crystal; space group; method; result
Au1 Ba1 C3 N3; P2₁/m, No. 11; r²SCAN; "unit cell volume (16 atoms) 297.8 Å³; volume per atom 18.61 Å³"
B2 Fe1 Ir1 O6; R3̄, No. 148; r2SCAN+U; unit cell volume (hexagonal axes, 30 atoms) 274.2 Å³
BaZnGe; P63/mmc; PBEsol; "unit cell volume (6 atoms) 159.9 Å³; volume per atom 26.64 Å³"
alpha-Ti₃C₂Al; -; r²SCAN; "unit cell volume 152.3 Å³; number of formula units Z 2"
Cs1 Fe1 O2; Pnma, No. 62; r2SCAN+U; "unit cell volume 301.8 Å³; number of atoms in the cell 16"
As6 Ir7 Mg4; Im3̄m, No. 229; r²SCAN; "unit cell volume 534.5 Å³; number of formula units Z 2; volume per atom 15.72 Å³"
Ag1 Ni1 Ru1 Ta1; Pmmm, No. 47; LDA; "unit cell volume 55.51 Å³; number of formula units Z 1; volume per atom 13.88 Å³"
Au4 Ca2 In3; Cmce, No. 64; r²SCAN; unit cell volume (Z = 4) 812.2 Å³
TiP-type ZrAs; P6₃/mmc, No. 194; r²SCAN; "unit cell volume 163.9 Å³; number of formula units Z 4"
Al1 Fe1 Si2; Cmcm, No. 63; SevenNet-0 (machine-learned potential); "unit cell volume 207.0 Å³; number of formula units Z 4"
Mg2 O3 Zn1; Immm, No. 71; PBEsol; "unit cell volume (12 atoms) 113.6 Å³; volume per atom 9.471 Å³"
O6 Sb1 Sn2; P3, No. 143; r2SCAN+rVV10; "unit cell volume (Z = 2) 225.7 Å³; volume per atom 12.54 Å³"
PbSb2O6-type SrSb2O6; P-31m; PET-OMat-S (machine-learned potential); "unit cell volume 135.6 Å³; number of formula units Z 1; volume per atom 15.07 Å³"
Cd2Zn4S3TeSe2; Cm; r²SCAN; "unit cell volume 572.8 Å³; number of atoms in the cell 24"
Nb1 O4 Pr1; C2/c, No. 15; r²SCAN; "unit cell volume 329.0 Å³; number of formula units Z 4; volume per atom 13.71 Å³"
Co1 Na1 Ni2 O6; C2/m, No. 12; r2SCAN+U+rVV10; "unit cell volume 219.8 Å³; number of formula units Z 2"
S4 Ti5; I4/m, No. 87; r²SCAN; "unit cell volume 296.5 Å³; number of formula units Z 2; volume per atom 16.47 Å³"
fcc Ac; -; PET-MAD-S 1.6 (machine-learned potential); "unit cell volume (4 atoms) 181.8 Å³; volume per atom 45.46 Å³"
Al1 Au1 Cu1 Ga1 Ta8; P422, No. 89; PBEsol; "unit cell volume 200.8 Å³; number of formula units Z 1"
Ge1 Ni2 Y1; R3̄m, No. 166; SevenNet-l3i5 (machine-learned potential); "unit cell volume (hexagonal axes) 201.2 Å³; number of formula units Z 3"
Ag2MgSiTe4; I-42m; r2SCAN+rVV10; "unit cell volume 492.8 Å³; number of formula units Z 2; volume per atom 30.80 Å³"
Cu1 Ni1 V2; Pm, No. 6; r²SCAN; "unit cell volume 968.8 Å³; number of formula units Z 20"
YbYV2O8; I-4m2; r²SCAN; "unit cell volume (24 atoms) 314.4 Å³; volume per atom 13.10 Å³"
thortveitite-type Y₂Si₂O₇; -; mBEEF; unit cell volume (22 atoms) 287.8 Å³
Ba1 La1 Zn4; P6/mmm, No. 191; HSE06; "unit cell volume 157.9 Å³; number of atoms in the cell 6"
Ca3Pt2Si4; C2/m; r²SCAN; "unit cell volume 378.5 Å³; number of atoms in the cell 18"
Cu6 Pd12 Sb1; R3̄, No. 148; r²SCAN; "unit cell volume (hexagonal axes) 809.4 Å³; number of atoms in the cell 57"
Ir2 Ta3 Zr3; R32, No. 155; r²SCAN; "unit cell volume (hexagonal axes) 438.6 Å³; number of formula units Z 3"
F6 Rb2 Zr1; P3̄m1, No. 164; PBE; unit cell volume (Z = 1) 166.7 Å³
CdAg6Cl8; Fm-3m; PBEsol; unit cell volume (Z = 4) 1289 Å³
O5 W3; Cmcm, No. 63; r²SCAN; unit cell volume (32 atoms) 375.7 Å³
trirutile Cr₂WO₆; -; r2SCAN+U+rVV10; "unit cell volume (Z = 2) 185.8 Å³; volume per atom 10.32 Å³"